| Formula | Symmetry | Theory | Result |
|---|---|---|---|
| Mn₂FeSn | F4̄3m | PET-OMat-S (machine-learned potential) | unit cell volume (16 atoms) 216.5 Å³; volume per atom 13.53 Å³ |
| MgCo₂Mn₂O₈ | Imm2 | DFT (r2SCAN) | unit-cell volume (Z = 2) 262.9 Å³ |
| Cs₂Cu₂ThS₄ | Pbam | hybrid DFT (HSE06) | conventional cell volume (18 atoms) 549.5 Å³ |
| Y₃SnB | Pm3̄m | r2SCAN+rVV10 | unit-cell volume 125.2 Å³; number of atoms in the cell 5 |
| SrMgPd | P2₁/c | DFT (r2SCAN) | unit cell volume (12 atoms) 306.7 Å³ |
| HfTaSi₂ | R3̄m | DFT (PBEsol) | volume of the conventional unit cell (hexagonal axes) 210.4 Å³; number of atoms in the cell 12 |
| Rh₃Ir₂ | P2₁/m | DFT (r2SCAN) | volume of the unit cell 139.0 Å³; number of formula units Z 2 |
| CaLaAuZn | F4̄3m | PET-OMAD-S (machine-learned potential) | cell volume V 390.7 Å³; number of formula units Z 4 |